| Compound | Space group | Case | Theory | Remark | Result |
|---|---|---|---|---|---|
| Fe-Co compound Fe4Co3 | R-3m, no. 166 | (11-20) surface | r2SCAN meta-GGA | - | surface energy 2.56 J/m² |
| TaRu(111)/KF(100) stack | - | - | r2SCAN+rVV10 with HSE06 band edges | this method failed a lab check: a barrier's change between two metals on one substrate | electron barrier 0.472 eV; hole barrier 7.93 eV |
| C8H5BrCl3N3 | P2_1/m, no. 11 | - | HSE06 hybrid DFT | - | calculated least direct gap 3.25 eV; calculated band gap with spin-orbit coupling 3.18 eV |
| Ru-Rh-Pt compound RuRh2Pt | I-4m2, no. 119 | - | WC | - | energy of formation 0.00 eV per atom |